{"compound": "V2GaC", "space_group": "R-3m", "method": "r2SCAN", "distance to the convex hull [meV atom⁻¹]": 75, "cohesion energy [eV/atom]": 5.46, "density of states at the Fermi energy [per eV per atom]": 0.51, "γ_bare [mJ/(mol K²)]": 4.84, "mass per unit volume [g/cm3]": 6.38, "experiment": "V2GaC (P63/mmc): density 6.39 g/cm³ (theoretical density from lattice parameters)"}
{"compound": "Ta3Nb3Sn2", "space_group": "Pmm2", "method": "r2SCAN", "distance to the convex hull [meV atom⁻¹]": 2, "cohesion energy [eV/atom]": 6.37, "density of states at the Fermi energy [per eV per atom]": 1.13, "γ_bare [mJ/(mol K²)]": 21.36, "mass per unit volume [g/cm3]": 11.82, "formation energy per atom including spin-orbit coupling [eV/atom]": -0.162}
{"compound": "Nb2C", "space_group": "Pbcn", "method": "PBEsol+DMFT at 600 K with a fixed double counting", "magnetic-ion PDOS normalized to the total DOS at the poorer DMFT gap edge (0 when the gap is absent or determined by a wide band) [%]": 0.00, "electronic heat capacity coefficient by DMFT [mJ/(mol K²)]": 3.36, "experiment": "Nb2C (orthorhombic): Sommerfeld coefficient 0.84 mJ/(mol K²) (low-temperature specific heat)"}
{"compound": "MnTiO3-II", "method": "r2SCAN+U", "phonon entropy Sph(50 K) [J/(mol K)]": 3.5, "phonon entropy Sph(100 K) [J/(mol K)]": 18.0, "phonon entropy Sph(200 K) [J/(mol K)]": 56.5, "phonon entropy Sph(298 K) [J/(mol K)]": 91.5, "phonon entropy Sph(600 K) [J/(mol K)]": 167.0, "phonon entropy Sph(1000 K) [J/(mol K)]": 228.0, "experiment": "MnTiO3 (trigonal, R-3): standard entropy 105 J/(mol K) (298 K)"}
{"compound": "CrRu2Rh6", "space_group": "C2/m", "system": "-1.2% biaxial strain in the (001) plane", "method": "PBEsol+DMFT", "electronic specific-heat coefficient γ [mJ/(mol K²)]": 28.818}
{"compound": "La2MgCo2", "space_group": "Cmmm", "method": "r2SCAN", "distance to the convex hull [meV atom⁻¹]": 55, "cohesion energy [eV/atom]": 3.84, "density of states at the Fermi energy [per eV per atom]": 0.56, "γ_bare [mJ/(mol K²)]": 6.60, "mass per unit volume [g/cm3]": 5.65}
{"compound": "ZrAlC2", "space_group": "P4/mmm", "method": "r2SCAN", "minimum optical phonon frequency ω_min at the Γ point (imaginary modes negative) [1/cm]": 150.7, "mean coefficient of linear thermal expansion at room temperature [ppm/°C]": 12.33, "linear thermal expansivity normal to the c-axis at room temperature [ppm/°C]": 12.91, "linear thermal expansion coefficient parallel to the c axis at room temperature [ppm/°C]": 11.17, "average Grüneisen parameter at room temperature": 2.523, "constant-pressure heat capacity (Cp) at room temperature [J/(mol K)]": 83.56}
{"compound": "ScHfCu6", "space_group": "Pmm2", "method": "r2SCAN", "distance to the convex hull [meV atom⁻¹]": 33, "cohesion energy [eV/atom]": 4.39, "density of states at the Fermi energy [per eV per atom]": 0.43, "γ_bare [mJ/(mol K²)]": 8.16, "mass per unit volume [g/cm3]": 9.05, "formation energy per atom including spin-orbit coupling [eV/atom]": -0.168}
{"compound": "TaSi2", "space_group": "P6_222", "method": "a learned potential, quasi-harmonic to first order, at constant pressure, on a structure that the potential relaxed and DFT didn't", "Cp at room temperature (MLIP) [J/(mol K)]": 66.0, "experiment": "heat capacity 15.624 cal/(mol K) (298 K)"}
{"compound": "Y2(CO3)3", "space_group": "I2_13", "method": "r2SCAN", "phonon entropy Sph(50 K) [J/(mol K)]": 20, "phonon entropy Sph(100 K) [J/(mol K)]": 73, "phonon entropy Sph(200 K) [J/(mol K)]": 172, "phonon entropy Sph(298 K) [J/(mol K)]": 251, "phonon entropy Sph(600 K) [J/(mol K)]": 424, "phonon entropy Sph(1000 K) [J/(mol K)]": 580}
{"compound": "SrScPt", "space_group": "P4/nmm", "method": "r2SCAN+rVV10, harmonic", "ratio of upper to lower edge energy of the lowest-energy phonon gap with the r2SCAN meta-GGA (taken as 1 if gapless)": 1.08, "zero-point energy (r2SCAN) [meV atom⁻¹]": 22.7, "vibrational contribution to the entropy at 298 K using the r²SCAN functional [J/(mol K)]": 130.2}
{"compound": "LaCu2Sb2O4S2", "space_group": "I4/mmm", "method": "r2SCAN+rVV10", "distance to the convex hull [meV atom⁻¹]": 68, "cohesion energy [eV/atom]": 4.76, "density of states at the Fermi energy [per eV per atom]": 0.26, "γ_bare [mJ/(mol K²)]": 6.8, "mass per unit volume [g/cm3]": 6.11, "formation energy per atom including spin-orbit coupling [eV/atom]": -1.511}